DFT-r2SCAN gives intermetallic Y2Ru2In (P4/mbm) a mean Bader basin volume (Y) of 15.8 Å³, a mean Bader basin volume (Ru) of 24.8 Å³ and a mean Bader basin volume (In) of 25.0 Å³.
DFT-r2SCAN gives α-SrTa2O6 a gap slope with pressure of 29.2 meV/GPa, a calculated gap slope with log volume of -4.00 eV, a calculated least direct gap slope with log volume of -4.00 eV and a hydrostatic bulk modulus of 137 GPa.
DFT-PBEsol gives the cesium silver chloride Cs5AgCl4 (I4/mmm) a lowest optical phonon at the zone centre (negative if imaginary) of 15.57 cm⁻¹.
r2SCAN+rVV10 gives ThNI (P4/nmm) (at 600 K) a median free path (heat carriers) of 12 nm, a median speed (heat carriers) of 2.2 km/s and a median lifetime (heat carriers) of 6.8 ps.